According to DFT (r2SCAN), La4AlS3 [Pm-3m] has a volume of the unit cell (Z = 1) of 218.8 Å³.

According to DFT-PBE, BBe2F2O3Rb [R32] has a volume of the unit cell (hexagonal axes) of 355.8 Å³ and a number of formula units Z of 3.

At the DFT-PBE level, Lu2NiOs3 [P63/mmc] shows a volume of the unit cell (Z = 2) of 203.6 Å³.

At the DFT (r2SCAN) level, AuIn2Yb [Cmcm] shows a volume of the unit cell of 370.8 Å³ and a number of formula units Z of 4.